crystal; functional; remark; harmonic c_V at 100 K [J/g·K]; harmonic c_V at 150 K [J/g·K]; harmonic c_V at 200 K [J/g·K]; harmonic c_V at 250 K [J/g·K]; harmonic c_V at room temperature [J/g·K]; harmonic c_V at 400 K [J/g·K]
Hf17Zr11Al7.4O60.1N4.5 glass; r2SCAN+rVV10; a learned potential made the glass; 0.135; 0.209; 0.270; 0.316; 0.350; 0.394